Calculated properties

1. RuCrO4 (Cmmm): r2SCAN volume of the conventional unit cell 120.7 Å³, number of formula units Z 2
2. AuN₂P (I-42d, #122): r2SCAN unit cell volume 179.2 Å³, number of atoms in the cell 16
3. Al₄Cr₃Fe (P4/mmm, #123): PBEsol (remark: not the ground state) unit cell volume 104.2 Å³, number of atoms in the cell 8
4. As₂Ga₂P₃Sb₃ (R3m, #160): PBEsol conventional cell volume (hexagonal axes) 798.9 Å³, number of formula units Z 3
5. GaInSrZn₂ (I4mm, #107): r2SCAN volume of the unit cell (10 atoms) 220.9 Å³
6. elpasolite F₆KRb₂V: CHGNet 0.3.0 (machine-learned potential) unit cell volume 744.0 Å³, number of formula units Z 4
7. I₆TeTl₂ (Fm-3m, #225): r2SCAN cell volume 1539 Å³, number of formula units Z 4, volume per atom 42.76 Å³
8. Ni₃Pd₄V₂ (C2/m, #12): r2SCAN unit cell volume (Z = 2) 233.6 Å³, volume per atom 12.98 Å³
9. ordered AlP₀.₆Sb₀.₄ (R3m, #160): r²SCAN+SOC cell volume V (hexagonal axes, 30 atoms) 715.9 Å³
10. BaN₂Th (P6₃/mmc, #194): r²SCANh unit cell volume 156.6 Å³, number of formula units Z 2
11. Au₂Ti (P6/mmm, #191): optB86b-vdW unit cell volume (Z = 1) 50.79 Å³
12. MoCo2B4 (Immm): PET-MAD-S 1.6 (machine-learned potential) volume of the unit cell (Z = 2) 112.6 Å³, volume per atom 8.044 Å³